First-principles data

At the r2SCAN level, Ba₂O₃Pd (space group Immm) shows a smallest cell that fits SrTiO3(001) within 2% of 107 Å² and a strain at the best simple match to SrTiO3(001) of 4.8 %.